Simulation summary

crystal & symmetry & method & remark & result & lab value \\
\hline
Ti6In2N & I4/mmm, tetragonal & r²SCAN & - & formation energy relative to the convex hull 38 meV per atom; cohesive energy (E_coh) 4.81 eV atom⁻¹; density of states at the Fermi level 0.55 per eV per atom; Sommerfeld parameter γ from the bare DOS at EF 11.70 mJ/(mol K²); density 6.07 g cm⁻³ & - \\
Zr2Pd9Zn & P4/mmm, tetragonal & r²SCAN & - & formation energy relative to the convex hull 2 meV per atom; cohesive energy (E_coh) 4.85 eV atom⁻¹; density of states at the Fermi level 0.42 per eV per atom; Sommerfeld parameter γ from the bare DOS at EF 12.0 mJ/(mol K²); density 10.73 g cm⁻³ & - \\
HfZrP2S2 & Imm2 & r²SCAN & - & formation energy relative to the convex hull 0.0 meV per atom; cohesive energy (E_coh) 5.57 eV atom⁻¹; density of states at the Fermi level 0.16 per eV per atom; Sommerfeld parameter γ from the bare DOS at EF 2.22 mJ/(mol K²); density 6.12 g cm⁻³; DFT+SOC formation energy -1.448 eV atom⁻¹ & - \\
NiNTe & P2_1/c, monoclinic & r²SCAN+rVV10 & - & formation energy relative to the convex hull 102 meV per atom; cohesive energy (E_coh) 4.12 eV atom⁻¹; density of states at the Fermi level 0.46 per eV per atom; Sommerfeld parameter γ from the bare DOS at EF 3.21 mJ/(mol K²); density 5.07 g cm⁻³; DFT+SOC formation energy -0.048 eV atom⁻¹ & - \\
Ta4Nb4Au & I4/mmm, tetragonal & r²SCAN & - & formation energy relative to the convex hull 3 meV per atom; cohesive energy (E_coh) 6.85 eV atom⁻¹; density of states at the Fermi level 0.78 per eV per atom; Sommerfeld parameter γ from the bare DOS at EF 16.47 mJ/(mol K²); density 13.33 g cm⁻³; DFT+SOC formation energy -0.087 eV atom⁻¹ & - \\
MgAg12Zn6 & R-3, rhombohedral & r²SCAN & - & formation energy relative to the convex hull 20 meV per atom; cohesive energy (E_coh) 2.41 eV atom⁻¹; density of states at the Fermi level 0.26 per eV per atom; Sommerfeld parameter γ from the bare DOS at EF 11.8 mJ/(mol K²); density 9.19 g cm⁻³ & - \\
CsV2OS2 & P4/mmm, tetragonal & r²SCAN & - & formation energy relative to the convex hull 0.0 meV per atom; cohesive energy (E_coh) 4.91 eV atom⁻¹; density of states at the Fermi level 0.22 per eV per atom; Sommerfeld parameter γ from the bare DOS at EF 3.18 mJ/(mol K²); density 4.38 g cm⁻³ & - \\
MgNi2O3(O2) & Cmcm, orthorhombic & r²SCAN & - & formation energy relative to the convex hull 232 meV per atom; cohesive energy (E_coh) 4.36 eV atom⁻¹; density of states at the Fermi level 0.39 per eV per atom; Sommerfeld parameter γ from the bare DOS at EF 7.44 mJ/(mol K²); density 3.61 g cm⁻³ & - \\
Ti2GeH & I4/mcm, tetragonal & r²SCAN & - & formation energy relative to the convex hull 0.0 meV per atom; cohesive energy (E_coh) 4.59 eV atom⁻¹; density of states at the Fermi level 0.45 per eV per atom; Sommerfeld parameter γ from the bare DOS at EF 4.24 mJ/(mol K²); density 5.63 g cm⁻³ & - \\
CeEu3O6 & R-3 & r²SCAN & - & formation energy relative to the convex hull 2 meV per atom; cohesive energy (E_coh) 6.12 eV atom⁻¹; density of states at the Fermi level 1.13 per eV per atom; Sommerfeld parameter γ from the bare DOS at EF 26.6 mJ/(mol K²); density 6.94 g cm⁻³ & - \\
LaY4Al2 & R-3m & r²SCAN & - & formation energy relative to the convex hull 64 meV per atom; cohesive energy (E_coh) 4.17 eV atom⁻¹; density of states at the Fermi level 0.77 per eV per atom; Sommerfeld parameter γ from the bare DOS at EF 12.74 mJ/(mol K²); density 4.57 g cm⁻³ & - \\
brezinaite (Cr3S4) & - & r²SCAN & - & formation energy relative to the convex hull 0.0 meV per atom; cohesive energy (E_coh) 4.20 eV atom⁻¹; density of states at the Fermi level 0.19 per eV per atom; Sommerfeld parameter γ from the bare DOS at EF 3.08 mJ/(mol K²); density 4.03 g cm⁻³ & density = 4.16 g/cm³ \\
Ca2MgPd4Ge3 & P-4m2 & r²SCAN & - & formation energy relative to the convex hull 42 meV per atom; cohesive energy (E_coh) 4.12 eV atom⁻¹; density of states at the Fermi level 0.51 per eV per atom; Sommerfeld parameter γ from the bare DOS at EF 11.9 mJ/(mol K²); density 6.53 g cm⁻³ & - \\
HfZr2Sb3 & Cmcm & r²SCAN & - & formation energy relative to the convex hull 0.0 meV per atom; cohesive energy (E_coh) 4.99 eV atom⁻¹; density of states at the Fermi level 0.63 per eV per atom; Sommerfeld parameter γ from the bare DOS at EF 8.94 mJ/(mol K²); density 8.56 g cm⁻³; DFT+SOC formation energy -0.760 eV atom⁻¹ & - \\
MnTi4N5 & I4/mmm & r²SCAN & - & formation energy relative to the convex hull 14 meV per atom; cohesive energy (E_coh) 6.25 eV atom⁻¹; density of states at the Fermi level 0.36 per eV per atom; Sommerfeld parameter γ from the bare DOS at EF 8.5 mJ/(mol K²); density 5.55 g cm⁻³ & - \\
La3RuSn2 & Pnma, orthorhombic & r²SCAN & - & formation energy relative to the convex hull 27 meV per atom; cohesive energy (E_coh) 4.83 eV atom⁻¹; density of states at the Fermi level 0.69 per eV per atom; Sommerfeld parameter γ from the bare DOS at EF 9.78 mJ/(mol K²); density 6.91 g cm⁻³; DFT+SOC formation energy -0.733 eV atom⁻¹ & - \\
AuSn2GeTe4 & P2/m & r²SCAN+rVV10 & - & formation energy relative to the convex hull 52 meV per atom; cohesive energy (E_coh) 3.23 eV atom⁻¹; density of states at the Fermi level 0.27 per eV per atom; Sommerfeld parameter γ from the bare DOS at EF 5.04 mJ/(mol K²); density 7.66 g cm⁻³; DFT+SOC formation energy -0.112 eV atom⁻¹ & - \\
CaPd2Zn2 & I4/mmm, tetragonal & r²SCAN & - & formation energy relative to the convex hull 34 meV per atom; cohesive energy (E_coh) 3.25 eV atom⁻¹; density of states at the Fermi level 0.33 per eV per atom; Sommerfeld parameter γ from the bare DOS at EF 3.95 mJ/(mol K²); density 6.89 g cm⁻³ & - \\
Sr2MgAu3Al4 & P-4m2, tetragonal & r²SCAN & - & formation energy relative to the convex hull 47 meV per atom; cohesive energy (E_coh) 3.56 eV atom⁻¹; density of states at the Fermi level 0.45 per eV per atom; Sommerfeld parameter γ from the bare DOS at EF 10.5 mJ/(mol K²); density 6.85 g cm⁻³; DFT+SOC formation energy -0.596 eV atom⁻¹ & - \\
Mn2MoAl & Fm-3m, cubic & r²SCAN & - & formation energy relative to the convex hull 73 meV per atom; cohesive energy (E_coh) 4.06 eV atom⁻¹; density of states at the Fermi level 0.41 per eV per atom; Sommerfeld parameter γ from the bare DOS at EF 3.84 mJ/(mol K²); density 6.68 g cm⁻³ & - \\
Y3PtIn5 & P-62m, hexagonal & r²SCAN & - & formation energy relative to the convex hull 0.0 meV per atom; cohesive energy (E_coh) 4.13 eV atom⁻¹; density of states at the Fermi level 0.27 per eV per atom; Sommerfeld parameter γ from the bare DOS at EF 5.76 mJ/(mol K²); density 7.95 g cm⁻³; DFT+SOC formation energy -0.790 eV atom⁻¹ & - \\
PdAg6 & R-3m, rhombohedral & r²SCAN & - & formation energy relative to the convex hull 36 meV per atom; cohesive energy (E_coh) 3.05 eV atom⁻¹; density of states at the Fermi level 0.24 per eV per atom; Sommerfeld parameter γ from the bare DOS at EF 3.92 mJ/(mol K²); density 10.51 g cm⁻³ & - \\
CuZn2F8 & C2/m & r²SCAN & - & formation energy relative to the convex hull 71 meV per atom; cohesive energy (E_coh) 3.21 eV atom⁻¹; density of states at the Fermi level 0.21 per eV per atom; Sommerfeld parameter γ from the bare DOS at EF 5.3 mJ/(mol K²); density 4.67 g cm⁻³ & - \\
NaLi2Np2O7 & I4/mmm, tetragonal & r²SCAN & - & formation energy relative to the convex hull 97 meV per atom; cohesive energy (E_coh) 5.50 eV atom⁻¹; density of states at the Fermi level 0.22 per eV per atom; Sommerfeld parameter γ from the bare DOS at EF 6.2 mJ/(mol K²); density 6.51 g cm⁻³; DFT+SOC formation energy -2.808 eV atom⁻¹ & - \\
La2CuAl3 & Fmmm & r²SCAN & - & formation energy relative to the convex hull 72 meV per atom; cohesive energy (E_coh) 4.16 eV atom⁻¹; density of states at the Fermi level 0.82 per eV per atom; Sommerfeld parameter γ from the bare DOS at EF 11.64 mJ/(mol K²); density 4.83 g cm⁻³ & - \\
Ti6CuBi2 & P-62m, hexagonal & r²SCAN & - & formation energy relative to the convex hull 39 meV per atom; cohesive energy (E_coh) 4.23 eV atom⁻¹; density of states at the Fermi level 0.69 per eV per atom; Sommerfeld parameter γ from the bare DOS at EF 14.58 mJ/(mol K²); density 7.61 g cm⁻³; DFT+SOC formation energy -0.143 eV atom⁻¹ & - \\
PtRhTe6 & R-3, rhombohedral & r²SCAN+rVV10 & - & formation energy relative to the convex hull 87 meV per atom; cohesive energy (E_coh) 3.64 eV atom⁻¹; density of states at the Fermi level 0.42 per eV per atom; Sommerfeld parameter γ from the bare DOS at EF 7.84 mJ/(mol K²); density 8.78 g cm⁻³; DFT+SOC formation energy -0.259 eV atom⁻¹ & - \\
Hf2V3Ge4 & P2_1/c, monoclinic & r²SCAN & - & formation energy relative to the convex hull 0.0 meV per atom; cohesive energy (E_coh) 5.30 eV atom⁻¹; density of states at the Fermi level 0.51 per eV per atom; Sommerfeld parameter γ from the bare DOS at EF 10.89 mJ/(mol K²); density 9.51 g cm⁻³; DFT+SOC formation energy -0.608 eV atom⁻¹ & - \\
TbPt2Si & Pnma, orthorhombic & r²SCAN & 4f levels left out & formation energy relative to the convex hull 0.0 meV per atom; density of states at the Fermi level 0.36 per eV per atom; Sommerfeld parameter γ from the bare DOS at EF 3.40 mJ/(mol K²); density 13.69 g cm⁻³; DFT+SOC formation energy -1.224 eV atom⁻¹ & - \\
Fe2NiB & Pnma, orthorhombic & r²SCAN & - & formation energy relative to the convex hull 72 meV per atom; cohesive energy (E_coh) 5.19 eV atom⁻¹; density of states at the Fermi level 0.50 per eV per atom; Sommerfeld parameter γ from the bare DOS at EF 4.68 mJ/(mol K²); density 7.70 g cm⁻³ & - \\
eta-W3Co3N & - & r²SCAN & - & formation energy relative to the convex hull 81 meV per atom; cohesive energy (E_coh) 6.18 eV atom⁻¹; density of states at the Fermi level 0.58 per eV per atom; Sommerfeld parameter γ from the bare DOS at EF 9.66 mJ/(mol K²); density 14.82 g cm⁻³; DFT+SOC formation energy -0.041 eV atom⁻¹ & - \\
Y4RuZn & F-43m, cubic & r²SCAN & - & formation energy relative to the convex hull 41 meV per atom; cohesive energy (E_coh) 4.32 eV atom⁻¹; density of states at the Fermi level 0.80 per eV per atom; Sommerfeld parameter γ from the bare DOS at EF 11.34 mJ/(mol K²); density 5.73 g cm⁻³ & - \\